{"formula": "Ti2Ni3", "sg": "Cmcm", "xc": "DFT (PBEsol)", "unit-cell volume (Z = 4) [Å³]": 248.3}
{"formula": "Sc6InN7", "sg": "Immm", "xc": "PET-MAD-S 1.6 (machine-learned potential)", "unit-cell volume [Å³]": 320.9, "number of formula units Z": 2}
{"formula": "Fe4Cu3Pt2", "sg": "Imm2", "xc": "DFT (r2SCAN)", "unit-cell volume [Å³]": 229.8, "number of atoms in the cell": 18}
{"formula": "bismuth selenide bromide", "sg": "P6_3mc", "xc": "r2SCAN+rVV10", "unit-cell volume (Z = 2) [Å³]": 189.7, "volume per atom [Å³]": 31.62}
{"formula": "ordered In3AsSe2.5S0.5", "sg": "P1", "xc": "r2SCAN+rVV10", "unit-cell volume (14 atoms) [Å³]": 406.3}
{"formula": "SnCdSeTe", "sg": "R3m", "xc": "DFT (LDA)", "unit-cell volume (hexagonal axes, Z = 3) [Å³]": 363.8}
{"formula": "Ba3ZrO5", "sg": "C2", "xc": "DFT (r2SCAN)", "unit-cell volume [Å³]": 1303, "number of formula units Z": 8, "volume per atom [Å³]": 18.10}
{"formula": "MgLu2HfO6", "sg": "R-3", "xc": "DFT (r2SCAN)", "unit-cell volume (hexagonal axes) [Å³]": 371.9, "number of formula units Z": 3}
{"formula": "LuFe4Hf3O12", "sg": "P1", "xc": "r2SCAN+U", "unit-cell volume [Å³]": 227.6, "number of atoms in the cell": 20}
{"formula": "Cd2AsI", "sg": "Pna2_1", "xc": "r2SCAN+rVV10", "unit-cell volume (16 atoms) [Å³]": 531.2}
{"formula": "SrNiPdSi", "sg": "R3m", "xc": "DFT (r2SCAN)", "unit-cell volume (hexagonal axes, Z = 3) [Å³]": 238.2}
{"formula": "MgTaIrZn", "sg": "F-43m", "xc": "optB88-vdW", "unit-cell volume (16 atoms) [Å³]": 253.0, "volume per atom [Å³]": 15.81}